DFT results

When GaB₂N₂P in P3m1 is calculated with r2SCAN, the hole conductivity effective mass (directional harmonic mean) is 0.357 m₀.
When NaLi₂Bi in Fm3̄m (keeping the NaLi₂Sb lattice) is calculated with WC, the hole conductivity effective mass (directional harmonic mean) is 0.140 m₀.
When cubic perovskite CsHgF₃ in Pm3̄m is calculated with PBEsol (remark: doubtful), the hole conductivity effective mass (directional harmonic mean) is 0.828 m₀.
We ran revPBE on GeSiO₄ in Cc (biaxial ε∥ = +1.6%, (001) plane) (remark: doubtful) and found that its hole conductivity effective mass (directional harmonic mean) is 3.443 m₀.